LaNdH2I4 (space group P-6m2) | r²SCAN+rVV10 | formation energy from the elements -1.48 eV/atom
Cu2In2TeS3 (space group C2), at 300 K | r²SCAN | frequency below which phonons contribute 50% of κL 34 1/cm | frequency below which phonons contribute 90% of κL 59 1/cm
MgLa3Al2 (space group P4/mmm) | LDA | electronic density of states near the Fermi level (within about 0.4 eV) 0.818 states/eV per atom
Sb8S3 (space group R-3m) | Meep, on r²SCAN+D4 | extinction ratio of the wire-grid polariser at a wavelength of 193 nm 7.1 dB | transmission of the wire grid at 193 nm 23 %
Rb2TiP2 (space group Ibam) | r²SCAN+rVV10 | average on-site IFC (Rb) 28 N/m | average on-site IFC (Ti) 225 N/m | average on-site IFC (P) 114 N/m
Ni5Al3 (space group Cmmm) | r²SCAN | electrical resistivity at 300 K 12.0 uOhm cm
CH6N2OS (space group P2_1/c) | r²SCAN+rVV10 | mh* at 14° from [101] 22 m0 | effective mass of holes in the b direction 22 m0 | mh* at 2° from [10−1] 24 m0
NaV(HPO4)2 (space group C2/c) | r²SCAN+U | abs(CQ) for V 9.14 MHz | highest pure quadrupole resonance frequency of vanadium 1.95 MHz | main component Vzz of the EFG tensor at H 2.90 ×10²¹ V/m² | EFG asymmetry parameter η at the H site 0.13 | abs(CQ) for H 0.200 MHz | highest pure quadrupole resonance frequency of hydrogen 0.157 MHz
Sc4In2O9 (space group P-3c1), interstitial O, in the growth that favours it most | r²SCAN with HSE06 band edges | midgap formation energy 2.40 eV
chalcopyrite MgGeAs2 | r²SCAN | magnetic moment 0.00 Bohr magnetons per atom
Ca2ZnSbAs (space group P2_1/m) | r²SCAN+rVV10 shifted to the HSE06 gap | computed absorption onset relative to the band gap 0.97 eV | lowest photon energy with direct absorption coefficient α_dir ≥ 10 μm⁻¹ 2.17 eV | linear absorption coefficient (direct transitions, 589 nm) 7.0 per μm | ideal PCE at 0.5 μm absorber thickness (direct transitions only) 11.3 %
Ba2Sr2Zn (space group P4/mmm) | GGA-PBEsol | formation energy from the elements 0.01 eV/atom
BaVWO6 (space group C2) | r²SCAN+U shifted to the HSE06 gap | n at 589 nm along the indicatrix axis 22° from the crystallographic c axis 1.97 | refractive index along the b axis at 589 nm 2.12 | index of refraction at 589 nm along a principal axis tilted 24° from a 2.21
Cr3MoSe8 (space group Pm) | r²SCAN+rVV10 | average on-site IFC (Cr) 214 N/m | average on-site IFC (Mo) 309 N/m | average on-site IFC (Se) 148 N/m
AgCd2AlS4 (space group I-42m), indium replacing cadmium | r²SCAN with HSE06 band edges (remark: further charges may be stable) | no. of unpaired e⁻ (charge +1) 0.00 | no. of unpaired e⁻ (charge 0) 1
La3Mg3Pd2In (space group P-62m) | r²SCAN | spectral reflectance R(λ) at 450 nm 49 % | spectral reflectance R(λ) at 550 nm 60 % | spectral reflectance R(λ) at 633 nm 60 % | spectral reflectance R(λ) at 650 nm 60 %